At the r2SCAN+DMFT at 600 K level, n = 3 Ruddlesden-Popper Ti<sub>3</sub>Ca<sub>4</sub>O<sub>10</sub> shows a share of one kind of magnetic ion in the states at the poorer edge of the gap by DMFT of 0.00 %.